Simulation summary

## magnesium silicon phosphide (space group Pna2_1), As-for-Si substitution
DFT-HSE06 results
donor level (0/+1) above Ev: 1.56 eV
donor ionization energy (0/+1): 0.98 eV
acceptor ionization energy (-1/0): 1.95 eV
acceptor level (-1/0) below Ec: 0.60 eV

## chernovite (yttrium arsenate), Mg-for-Y substitution
DD-RSH-CAM results
remark: further charges may be stable
acceptor ionization energy (-1/0): 2.46 eV
acceptor level (-1/0) below Ec: 5.69 eV

## K2SrP4O12 (space group I-4), N-for-O substitution, 8g site at (0.05, 0.8, 0.57)
DFT-HSE06 results
donor level (0/+1) above Ev: 0.17 eV
donor ionization energy (0/+1): 7.47 eV
acceptor ionization energy (-1/0): 2.73 eV
acceptor level (-1/0) below Ec: 4.92 eV

## α-silicon nitride, Ga-for-Si substitution, Wyckoff 6c, x = 0.09, y = 0.83, z = 0.29
DFT-HSE06 results
remark: further charges may be stable
acceptor ionization energy (-1/0): 0.79 eV
acceptor level (-1/0) below Ec: 5.35 eV

## monoclinic zirconium dioxide, O interstitial next to a Cl-for-O substitution
DFT-r2SCAN results
remark: Cl_O–O_i(+5) has rearranged away from the named sites; the host may rearrange around Cl_O–O_i(+5); Cl_O–O_i(+5) may not be converged; Cl_O–O_i(+3) has rearranged away from the named sites
transition level (+3/+5) above Ev: -0.46 eV

## chalcopyrite ZnGeAs2 (space group I-42d), Li on Zn's site
DFT-HSE06 results
acceptor ionization energy (-1/0): 0.01 eV
acceptor level (-1/0) below Ec: 1.02 eV

## calcium fluoride (space group Fm-3m), F interstitial next to an O-for-F substitution
DFT-HSE06 results
remark: O_F–F_i(-2) is lower with its parts further apart
double acceptor level (-2/-1) above Ev: 4.82 eV
double acceptor level (-2/-1) below Ec: 4.63 eV

## cadmium zinc telluride (Cd7ZnTe8) (space group F-43m), Te interstitial
DFT-HSE06 results
donor level (0/+1) above Ev: 0.30 eV
donor ionization energy (0/+1): 1.30 eV

## silver copper gallium selenide (AgCuGa2Se4) (space group I-4), Si-for-Ga substitution, on the 2b lattice site at 0, 0, 0.5
DFT-HSE06 results
donor level (0/+1) above Ev: 1.30 eV
donor ionization energy (0/+1): 0.01 eV

## wurtzite GaN (space group P63mc), Li on Ga's site next to Li on Ga's site
DFT-r2SCAN results
remark: the host may rearrange around Li_Ga–Li_Ga(0); the host may rearrange around Li_Ga–Li_Ga(-1)
acceptor ionization energy (-1/0): 0.71 eV

## Sr2VN3 (space group C2/c), La on Sr's site, site 8f at 0.25 0.11 0.42
r2SCAN with HSE06 band edges results
remark: further charges may be stable
donor level (0/+1) above Ev: 2.50 eV
donor ionization energy (0/+1): 0.03 eV

## lanthanum copper gallium selenide (La2CuGaSe5) (space group Cmc2_1), Si-for-Ga substitution
DD-RSH-CAM results
donor level (0/+1) above Ev: 1.59 eV
donor ionization energy (0/+1): 0.01 eV

## bismuth indium oxide (Bi3InO6) (space group R-3), interstitial H
DFT-HSE06 results
transition level (-1/+1) above Ev: 2.65 eV
transition level (-1/+1) below Ec: 0.74 eV

## MgGa2GeN4 (space group I-42m), N vacancy
r2SCAN with HSE06 band edges results
acceptor ionization energy (-1/0): 3.19 eV
acceptor level (-1/0) below Ec: 0.23 eV

## SrCaO2 (space group I41/amd), N on O's site
DFT-HSE06 results
transition level (0/+2) above Ev: 1.25 eV
transition level (0/+2) below Ec: 3.77 eV
acceptor ionization energy (-1/0): 2.63 eV
acceptor level (-1/0) below Ec: 2.39 eV

## CsNiCl3-type caesium cadmium bromide, missing Cd atom
DFT-HSE06 results
transition level (-2/0) above Ev: 1.24 eV
transition level (-2/0) below Ec: 2.88 eV